DFT results

| crystal | space group | functional | remark | formation energy per atom [eV atom⁻¹] |
|---|---|---|---|---|
| GdGaF₆ | #225 | r2SCAN | - | -3.6 |
| CsGdPt₄Ga₂ | #187 | r2SCAN | - | -0.7 |
| ordered Zr₀.₅Ti₀.₅Si | #31 | PBE | doubtful: it includes the strain energy of another functional's geometry | -0.8 |
| FeCo2B | Pnma | PBE | - | -0.2 |